Calculated properties

1. In₃GaP₄ (Cm): DFT (PBEsol) conventional cell volume 385.0 Å³, number of atoms in the cell 16
2. BaWO4 (P21/m): DFT (PBEsol) conventional cell volume 173.8 Å³, number of formula units Z 2, volume per atom 14.49 Å³
3. RbCsK₃F₅ (Cm): r2SCAN meta-GGA conventional cell volume 422.7 Å³, number of formula units Z 2
4. PdSiS₃ (Pmma): HSE06+D3 conventional cell volume (Z = 2) 196.6 Å³
5. Cu₂GeTe₂Se (Imm2): r²SCAN+rVV10 conventional cell volume (Z = 2) 295.6 Å³
6. Ca₃YTe₄ (Cmmm): r²SCAN+rVV10 conventional cell volume (16 atoms) 493.6 Å³, volume per atom 30.85 Å³
7. Lu₂₇In₇ZrN₃₅H (P1): r2SCAN meta-GGA conventional cell volume 921.6 Å³, number of formula units Z 1
8. Ca₂(O₂)F₂ (C2/m): r²SCAN+rVV10 conventional cell volume (12 atoms) 154.8 Å³
9. CaTiN₂ (P2₁/c): DFT (PBE) conventional cell volume (Z = 4) 237.4 Å³
10. VBrCl (Pbcm): r²SCAN+U+rVV10 conventional cell volume (12 atoms) 282.5 Å³
11. Tl16SrLa15Ti15VO64 (P4mm): r²SCAN+U+rVV10 conventional cell volume (112 atoms) 1661 Å³
12. anatase-type tin dioxide: DFT (PBEsol) conventional cell volume 165.1 Å³, number of formula units Z 4